Simulation summary

crystal; space group; theory; result
ReMo3S8; P-6m2, #187; PBE+D3(BJ); "unit cell volume 205.4 Å³; number of formula units Z 1"
GaNi2Y2; Immm, #71; GGA-PBEsol; "unit cell volume 178.6 Å³; number of formula units Z 2"
WCu3; Immm; HSE03; unit cell volume (Z = 2) 101.9 Å³
MnF2; P-31m, #162; r2SCAN+U; unit cell volume (Z = 3) 116.1 Å³
YMn2Si2; I4/mmm; PET-OMat-S (machine-learned potential); "unit cell volume 156.4 Å³; number of atoms in the cell 10"
Sr3O2Se; P-3m1, #164; GGA-PBEsol; "unit cell volume (Z = 1) 123.8 Å³; volume per atom 20.63 Å³"
Ni5Co3Si3Ge; Pm, #6; PET-OMat-S (machine-learned potential); "unit cell volume 132.8 Å³; number of formula units Z 1"
CaCu2SiS4; I-42m; DFT-LDA; unit cell volume (Z = 2) 299.2 Å³